With r²SCAN+rVV10 and r²SCAN, we obtain for AgIn3Se5 (space group No. 1) a square of the largest thickness-shear coupling factor k of 3.0 %, a largest effective transverse piezoelectric coefficient of a clamped film of 0.26 C/m2 and a max. energy harvesting FoM of 0.72 GPa.
With r²SCAN, we obtain for the Ta2Se–aluminum nitride (10-10) interface a specific interface energy γi of 2.86 J m⁻².